First-principles data

Zr2HfNbSi4Bi4 [I4mm] | PET-OMAD-S (machine-learned potential) | volume of the conventional unit cell (24 atoms) 490.5 Å³ | volume per atom 20.44 Å³